[DFT-r2SCAN] Ni2Pt intermetallic in Immm: absorption of a small sphere in water (400 to 700 nm) = 13 μm²/μm³, absorption of a small sphere in water (700 to 1350 nm) = 3.2 μm²/μm³
[DFT-r2SCAN] lanthanum platinum zinc silicide La2Pt3ZnSi4 in P-4m2: absorption of a small sphere in water (400 to 700 nm) = 17 μm²/μm³, absorption of a small sphere in water (700 to 1350 nm) = 8.4 μm²/μm³
[DFT-r2SCAN] Ba2Rh2Sn3 in C2/m: absorption of a small sphere in water (400 to 700 nm) = 19 μm²/μm³, absorption of a small sphere in water (700 to 1350 nm) = 7.6 μm²/μm³
[DFT-r2SCAN] Nb15Mo intermetallic in Cmmm: absorption of a small sphere in water (400 to 700 nm) = 12 μm²/μm³, absorption of a small sphere in water (700 to 1350 nm) = 4.5 μm²/μm³
[DFT-r2SCAN] Y2Rh5InGa2 in P4/mbm: absorption of a small sphere in water (400 to 700 nm) = 19 μm²/μm³, absorption of a small sphere in water (700 to 1350 nm) = 4.5 μm²/μm³
[DFT-r2SCAN] Ni9Cu2Zn intermetallic in P4/mmm: absorption of a small sphere in water (400 to 700 nm) = 19 μm²/μm³, absorption of a small sphere in water (700 to 1350 nm) = 3.6 μm²/μm³
[DFT-r2SCAN] NbV5Ir2 intermetallic in P-4m2: absorption of a small sphere in water (400 to 700 nm) = 9.8 μm²/μm³, absorption of a small sphere in water (700 to 1350 nm) = 2.8 μm²/μm³
[DFT-r2SCAN] La8RhGa2 intermetallic in C2/m: absorption of a small sphere in water (400 to 700 nm) = 14 μm²/μm³, absorption of a small sphere in water (700 to 1350 nm) = 3.9 μm²/μm³
[DFT-r2SCAN] CaLaPdGa intermetallic in Amm2: absorption of a small sphere in water (400 to 700 nm) = 28 μm²/μm³, absorption of a small sphere in water (700 to 1350 nm) = 6.1 μm²/μm³
[DFT-r2SCAN] 4H hexagonal perovskite RhBaO3: absorption of a small sphere in water (400 to 700 nm) = 7.5 μm²/μm³, absorption of a small sphere in water (700 to 1350 nm) = 5.6 μm²/μm³
[DFT-r2SCAN] titanium tungsten carbide Ti5WC5 in C2/m: absorption of a small sphere in water (400 to 700 nm) = 15 μm²/μm³, absorption of a small sphere in water (700 to 1350 nm) = 5.2 μm²/μm³
[DFT-r2SCAN] ZrPd9Au2 in P4/mmm: absorption of a small sphere in water (400 to 700 nm) = 16 μm²/μm³, absorption of a small sphere in water (700 to 1350 nm) = 4.4 μm²/μm³
[r²SCAN+U] CrAlAsO6 in P-31c: absorption of a small sphere in water (400 to 700 nm) = 3.9 μm²/μm³, absorption of a small sphere in water (700 to 1350 nm) = 13 μm²/μm³
[DFT-r2SCAN] FeIr2 intermetallic in I4/mmm: absorption of a small sphere in water (400 to 700 nm) = 8.1 μm²/μm³, absorption of a small sphere in water (700 to 1350 nm) = 2.3 μm²/μm³
[DFT-r2SCAN] TiMoGe4 in C2/m: absorption of a small sphere in water (400 to 700 nm) = 8.8 μm²/μm³, absorption of a small sphere in water (700 to 1350 nm) = 4.2 μm²/μm³
[DFT-r2SCAN] Y6Pd5Ga intermetallic in Cmmm: absorption of a small sphere in water (400 to 700 nm) = 30 μm²/μm³, absorption of a small sphere in water (700 to 1350 nm) = 7.3 μm²/μm³
[DFT-r2SCAN] tantalum vanadium germanide Ta2V3Ge in R-3m: absorption of a small sphere in water (400 to 700 nm) = 12 μm²/μm³, absorption of a small sphere in water (700 to 1350 nm) = 4.7 μm²/μm³
[DFT-r2SCAN] Hf3Ta2Ge3 in P63/mcm: absorption of a small sphere in water (400 to 700 nm) = 13 μm²/μm³, absorption of a small sphere in water (700 to 1350 nm) = 4.5 μm²/μm³
[DFT-r2SCAN] LiLa2Al3 intermetallic in R-3m: absorption of a small sphere in water (400 to 700 nm) = 14 μm²/μm³, absorption of a small sphere in water (700 to 1350 nm) = 3.9 μm²/μm³
[DFT-r2SCAN] lanthanum rhodium silicide LaRh3Si2 in P6/mmm: absorption of a small sphere in water (400 to 700 nm) = 20 μm²/μm³, absorption of a small sphere in water (700 to 1350 nm) = 4.4 μm²/μm³
[DFT-r2SCAN] SrTiNbIr2 intermetallic in I-4m2: absorption of a small sphere in water (400 to 700 nm) = 14 μm²/μm³, absorption of a small sphere in water (700 to 1350 nm) = 7.1 μm²/μm³
[DFT-r2SCAN] Mo3Zn2N in P4132: absorption of a small sphere in water (400 to 700 nm) = 12 μm²/μm³, absorption of a small sphere in water (700 to 1350 nm) = 4.5 μm²/μm³
[DFT-r2SCAN] L12 Mn3Rh in Pm-3m: absorption of a small sphere in water (400 to 700 nm) = 12 μm²/μm³, absorption of a small sphere in water (700 to 1350 nm) = 3.0 μm²/μm³
[DFT-r2SCAN] hafnium bismuth arsenide Hf2BiAs in P6_3/mmc: absorption of a small sphere in water (400 to 700 nm) = 11 μm²/μm³, absorption of a small sphere in water (700 to 1350 nm) = 6.0 μm²/μm³